DFT results

ZnTi4C2As [P-6m2, #187] | r2SCAN | unscreened intraband plasma energy 3.57 eV | minimum unscreened plasma energy over polarizations 2.01 eV | lowest plasmon energy ħω_pl 17.44 eV | solar absorptance of an opaque sample 46 % | VLT (10 nm film) 29 % | spectral width of the indefinite-permittivity range 0.00 eV
AcPdPt2Ga2 [P-3m1] | r2SCAN | unscreened intraband plasma energy 4.80 eV | minimum unscreened plasma energy over polarizations 2.87 eV | lowest plasmon energy ħω_pl 12.87 eV | localized surface plasmon resonance quality factor −ε1/ε2 at 633 nm 0.29 | solar absorptance of an opaque sample 36 % | VLT (10 nm film) 28 %
Al3Pt2Rh [P4/mmm, #123] | r2SCAN | unscreened intraband plasma energy 6.14 eV | minimum unscreened plasma energy over polarizations 5.76 eV | lowest plasmon energy ħω_pl 20.29 eV | localized surface plasmon resonance quality factor −ε1/ε2 at 633 nm 0.60 | solar absorptance of an opaque sample 36 % | VLT (10 nm film) 45 %
Zr4GaP [P4/mcc] | r2SCAN | unscreened intraband plasma energy 3.03 eV | minimum unscreened plasma energy over polarizations 2.66 eV | lowest plasmon energy ħω_pl 17.70 eV | solar absorptance of an opaque sample 42 % | VLT (10 nm film) 24 % | spectral width of the indefinite-permittivity range 0.00 eV